Calculated properties

1. BeFeSi (#107): GGA-PBEsol (remark: doubtful: it relaxed to a cell whose proportions differ from the given one's by over 8%) unit cell volume (Z = 2) 57.21 Å³, volume per atom 9.535 Å³
2. Hf3ZrO8 (#121): GGA-PBE unit cell volume 271.3 Å³, number of atoms in the cell 24
3. In2Au2Pd (#164): r²SCAN unit cell volume (Z = 1) 102.5 Å³, volume per atom 20.50 Å³
4. CsInBr2 (#38): r²SCAN unit cell volume 301.4 Å³, number of formula units Z 2, volume per atom 37.68 Å³